DFT results

formula & symmetry & method & remark & total spin moment per formula unit [μB] \\
\hline
Ti13Ta3N16 & Pm-3m & r²SCAN & - & 0.00 \\
Ta6AlGe & C2 & GGA-PBE & - & 0.00 \\
hexagonal Gd2O3 & P-3m1 & r2SCAN+rVV10 & - & 0.00 \\
Li3Al & P63/mmc & GGA-PBE & - & 0.00 \\
Th2Mn2Si2C & C2/m & r²SCAN & - & 0.00 \\
LuYMn2Co8 & P6/mmm & r²SCAN & - & 19.15 \\
Ag2B2Te3S & C2 & HSE & - & 0.00 \\
LiAg2CrF6 & P21/c & r²SCAN & another spin order may be lower & 3.0 \\